Computed values

Within r²SCAN+rVV10 shifted to the HSE06 gap, TlPbBr2Cl in Cmcm is found to have an optical absorption edge at 1 μm⁻¹ (direct transitions only) of 3.58 eV, a calculated energy difference ΔE (absorption onset minus band gap) of 0.16 eV, an optical absorption edge at 10 μm⁻¹ (direct transitions only) of 4.09 eV, an α_dir(589 nm) of 0.00 per μm and a η_max of an ideal 0.5 μm thick solar cell (direct transitions only) of 0.9 %.

RbMoO(PO₄)Cl in P4/nmm was studied in r²SCAN+U shifted to the HSE06 gap, where its optical absorption edge at 1 μm⁻¹ (direct transitions only) equals 2.94 eV, its calculated energy difference ΔE (absorption onset minus band gap) equals 0.09 eV, its optical absorption edge at 10 μm⁻¹ (direct transitions only) equals 4.57 eV, its α_dir(589 nm) equals 0.00 per μm and its η_max of an ideal 0.5 μm thick solar cell (direct transitions only) equals 2.9 %.

Within r²SCAN+U shifted to the HSE06 gap, CaMnO3 in P6322 is found to have an optical absorption edge at 1 μm⁻¹ (direct transitions only) of 4.15 eV, a calculated energy difference ΔE (absorption onset minus band gap) of 0.03 eV, an optical absorption edge at 10 μm⁻¹ (direct transitions only) of 4.54 eV, an α_dir(589 nm) of 0.00 per μm and a η_max of an ideal 0.5 μm thick solar cell (direct transitions only) of 0.0 %.

C₂₀H₁₈F₄N₂NiO₆ in P1̄ was studied in r²SCAN+rVV10 shifted to the HSE06 gap, where its optical absorption edge at 1 μm⁻¹ (direct transitions only) equals 4.92 eV, its calculated energy difference ΔE (absorption onset minus band gap) equals 0.29 eV, its optical absorption edge at 10 μm⁻¹ (direct transitions only) equals 5.61 eV, its α_dir(589 nm) equals 0.00 per μm and its η_max of an ideal 0.5 μm thick solar cell (direct transitions only) equals 0.0 %.

orthorhombic lanthanum indate was studied in r²SCAN shifted to the HSE06 gap, where its optical absorption edge at 1 μm⁻¹ (direct transitions only) equals 4.74 eV, its calculated energy difference ΔE (absorption onset minus band gap) equals 0.43 eV, its optical absorption edge at 10 μm⁻¹ (direct transitions only) equals 5.21 eV, its α_dir(589 nm) equals 0.00 per μm and its η_max of an ideal 0.5 μm thick solar cell (direct transitions only) equals 0.0 %.

Within r²SCAN+U+rVV10 shifted to the HSE06 gap, Bi2CoO3(SO4) in Pbcm is found to have an optical absorption edge at 1 μm⁻¹ (direct transitions only) of 4.24 eV, a calculated energy difference ΔE (absorption onset minus band gap) of 0.32 eV, an optical absorption edge at 10 μm⁻¹ (direct transitions only) of 5.02 eV, an α_dir(589 nm) of 0.00 per μm and a η_max of an ideal 0.5 μm thick solar cell (direct transitions only) of 0.0 %.

K₅FeO₄ in Pbca was studied in r²SCAN+U shifted to the HSE06 gap, where its optical absorption edge at 1 μm⁻¹ (direct transitions only) equals 3.42 eV, its calculated energy difference ΔE (absorption onset minus band gap) equals 0.06 eV, its optical absorption edge at 10 μm⁻¹ (direct transitions only) equals 4.88 eV, its α_dir(589 nm) equals 0.00 per μm and its η_max of an ideal 0.5 μm thick solar cell (direct transitions only) equals 1.6 %.

Within r²SCAN shifted to the HSE06 gap, Pt₂ZrO₆ in P3̄1m is found to have an optical absorption edge at 1 μm⁻¹ (direct transitions only) of 3.32 eV, a calculated energy difference ΔE (absorption onset minus band gap) of 0.19 eV, an optical absorption edge at 10 μm⁻¹ (direct transitions only) of 3.52 eV, an α_dir(589 nm) of 0.00 per μm and a η_max of an ideal 0.5 μm thick solar cell (direct transitions only) of 2.0 %.

Ca₂Fe(BO₃)₂ in P1̄ was studied in r²SCAN+U shifted to the HSE06 gap, where its optical absorption edge at 1 μm⁻¹ (direct transitions only) equals 4.98 eV, its calculated energy difference ΔE (absorption onset minus band gap) equals 1.10 eV, its optical absorption edge at 10 μm⁻¹ (direct transitions only) equals 5.91 eV, its α_dir(589 nm) equals 0.00 per μm and its η_max of an ideal 0.5 μm thick solar cell (direct transitions only) equals 0.0 %.

Within r²SCAN shifted to the HSE06 gap, NdSbO4 in P21/c (remark: 4f levels left out) is found to have an optical absorption edge at 1 μm⁻¹ (direct transitions only) of 4.42 eV, a calculated energy difference ΔE (absorption onset minus band gap) of 0.27 eV, an optical absorption edge at 10 μm⁻¹ (direct transitions only) of 5.17 eV, an α_dir(589 nm) of 0.00 per μm and a η_max of an ideal 0.5 μm thick solar cell (direct transitions only) of 0.0 %.

CsLiCu₂I₄ in I222 was studied in r²SCAN+rVV10 shifted to the HSE06 gap, where its optical absorption edge at 1 μm⁻¹ (direct transitions only) equals 4.26 eV, its calculated energy difference ΔE (absorption onset minus band gap) equals 0.42 eV, its optical absorption edge at 10 μm⁻¹ (direct transitions only) equals 4.26 eV, its α_dir(589 nm) equals 0.00 per μm and its η_max of an ideal 0.5 μm thick solar cell (direct transitions only) equals 0.0 %.

bismuth trifluoride (BiF₃) in Pnma was studied in r²SCAN shifted to the HSE06 gap + SOC, where its optical absorption edge at 1 μm⁻¹ (direct transitions only) equals 5.70 eV, its calculated energy difference ΔE (absorption onset minus band gap) equals 0.03 eV, its optical absorption edge at 10 μm⁻¹ (direct transitions only) equals 5.73 eV, its α_dir(589 nm) equals 0.00 per μm and its η_max of an ideal 0.5 μm thick solar cell (direct transitions only) equals 0.0 %.

TlMnP3O9 in Pnma was studied in r²SCAN+U shifted to the HSE06 gap, where its optical absorption edge at 1 μm⁻¹ (direct transitions only) equals 5.34 eV, its calculated energy difference ΔE (absorption onset minus band gap) equals 0.09 eV, its optical absorption edge at 10 μm⁻¹ (direct transitions only) equals 6.90 eV, its α_dir(589 nm) equals 0.00 per μm and its η_max of an ideal 0.5 μm thick solar cell (direct transitions only) equals 0.0 %.

Within r²SCAN+rVV10 shifted to the HSE06 gap, LaNpBr₆ in P6̄ is found to have an optical absorption edge at 1 μm⁻¹ (direct transitions only) of 3.86 eV, a calculated energy difference ΔE (absorption onset minus band gap) of 0.08 eV, an optical absorption edge at 10 μm⁻¹ (direct transitions only) of 5.88 eV, an α_dir(589 nm) of 0.00 per μm and a η_max of an ideal 0.5 μm thick solar cell (direct transitions only) of 0.1 %.

Within r²SCAN+rVV10 shifted to the HSE06 gap, C11H12Cl4CuN2 in C2/c is found to have an optical absorption edge at 1 μm⁻¹ (direct transitions only) of 3.16 eV, a calculated energy difference ΔE (absorption onset minus band gap) of 0.23 eV, an optical absorption edge at 10 μm⁻¹ (direct transitions only) of 3.19 eV, an α_dir(589 nm) of 0.00 per μm and a η_max of an ideal 0.5 μm thick solar cell (direct transitions only) of 1.4 %.

Within r²SCAN+U shifted to the HSE06 gap, CaCoF₄ in Cmmm is found to have an optical absorption edge at 1 μm⁻¹ (direct transitions only) of 6.53 eV, a calculated energy difference ΔE (absorption onset minus band gap) of 1.32 eV, an optical absorption edge at 10 μm⁻¹ (direct transitions only) of 7.53 eV, an α_dir(589 nm) of 0.00 per μm and a η_max of an ideal 0.5 μm thick solar cell (direct transitions only) of 0.0 %.